Simulation summary

Task: estimate the r2SCAN+U result for SrV3O7 [Pnma, #62].
Answer: total magnetic moment per atom 0.0 Bohr magnetons per atom

Q: What does r2SCAN+U+rVV10 give for PbMnSn2Cl8 [P-1, #2]?
A: The total magnetic moment per atom is 0.0 Bohr magnetons per atom.

Q: What does DFT-r2SCAN give for ZrFe5Si3 [P4/mmm, #123]?
A: The total magnetic moment per atom is 0.0 Bohr magnetons per atom.

Task: estimate the DFT-HSE06 result for orthorhombic CaGe2O5.
Answer: total magnetic moment per atom 0.0 Bohr magnetons per atom